crystal, space group, case, theory, remark, result
BaSrRhNiO6, F-43m, -, HSE06 hybrid DFT, -, Poisson's ratio (Hill) 0.292; longitudinal sound velocity v_l (polycrystalline) 6.026 km s⁻¹; transverse elastic wave velocity in the polycrystal 3.265 km s⁻¹; elastic-constant Debye temperature T_D 469.1 K
ordered Sn0.5Ge0.5PO4, "C2/m, monoclinic", mobile holes (h⁺), r²SCAN+SOC, -, thermopower S with 1e+18 carriers/cm³ at 300 K 704 μV K⁻¹; thermopower S with 1e+19 carriers/cm³ at 300 K 506 μV K⁻¹; thermopower S with 1e+20 carriers/cm³ at 300 K 309 μV K⁻¹; thermopower S with 1e+21 carriers/cm³ at 300 K 128 μV K⁻¹
Fe2ZnS4, "Pmn21, orthorhombic", -, HSE06 hybrid DFT, -, "computed smallest direct band-gap energy E_g,dir 2.36 eV"
ZnNbTi4, "C2/m, monoclinic", -, r2SCAN meta-GGA, -, titanium 3d density of states at the Fermi energy per eV per titanium atom 1.07; niobium 4d density of states at the Fermi energy per eV per niobium atom 0.61; zinc 3d density of states at the Fermi energy per eV per zinc atom 0.018
C16H14Cl2N2O2, "P21/c, monoclinic", -, r²SCAN+rVV10, -, carbon 2p occupation number per atom 2.7; occupied C 2p band centre relative to the VBM -4.83 eV; hydrogen 1s occupation number per atom 0.7; occupied H 1s band centre relative to the VBM -5.73 eV; oxygen 2p occupation number per atom 4.7; occupied O 2p band centre relative to the VBM -3.17 eV
Al3Fe5, "Im-3m, cubic", -, r2SCAN meta-GGA, -, average net Bader charge per Fe atom -0.80 e; average net Bader charge per Al atom 1.33 e
double perovskite PtMgLa2O6, -, "N substituting for O (NO), site 4e at 0.26 0.71 0.04, in the growth that favours it most", r²SCAN with HSE06 band edges, -, energy of formation for net charge 0 with the electron chemical potential at the VBM 3.82 eV; energy of formation for net charge -1 with the electron chemical potential at the VBM 5.57 eV
Cr2CaO7, "P21, monoclinic", -, r2SCAN meta-GGA, -, optical permittivity ε_opt 2.92; ionic dielectric constant ε_ion 3.06; index of refraction (n) 1.71; linear birefringence 0.150; optical reflectivity at photon energies below E_g 0.068; electronic contribution to the polarizability 15.9 Å³ per formula unit
ordered Ba0.5Sr0.5In, "Pmm2, orthorhombic", -, r2SCAN meta-GGA, -, volume-normalised absorption cross-section of a small spherical particle in water over 400–700 nm 20 μm²/μm³; volume-normalised absorption cross-section of a small spherical particle in water over 700–1350 nm 6.7 μm²/μm³
Pd3RhSr2Ge4, "P-4m2, tetragonal", -, r2SCAN meta-GGA, "metallic, and in good metals electrons carry most of the heat", bulk-to-shear modulus ratio 3.31; P-wave velocity V_P 4.17 km s⁻¹; transverse acoustic velocity 1.94 km s⁻¹; mean sound velocity v_m 2.18 km s⁻¹; θ_D 241 K; minimum lattice thermal conductivity 0.62 W m⁻¹ K⁻¹
ordered Ba0.5Ca0.5Cl2, "I41/a, tetragonal", -, HSE06 hybrid DFT, -, computed VBM–CBM gap 6.80 eV
Pb2KCl5, "P21/c, monoclinic", -, r²SCAN0, it relaxed far from the starting structure; the highest polar mode's, zone-center TO phonon frequency 220 cm⁻¹
BiIn3Te4, "I4/mmm, tetragonal", -, DFT (PBEsol), -, wavenumber of the lowest-lying optical phonon at the Brillouin zone centre (negative if imaginary) 31.76 cm⁻¹
CsCl-type TbMg (100) deposited on antiferroelectric PbZrO3 (001), -, -, r²SCAN+rVV10 with HSE06 band edges, this method failed a lab check: a barrier's change between two metals on one substrate; 4f levels left out, n-SBH 0.27 eV; p-SBH 3.26 eV
AcBS3, "Pna21, orthorhombic", -, r2SCAN meta-GGA, -, average volume per atom 22.9 Å^3/atom
BaLa2ZnO5, I4/mcm, -, HSE06 hybrid DFT, -, net spin moment 0.00 Bohr magnetons per atom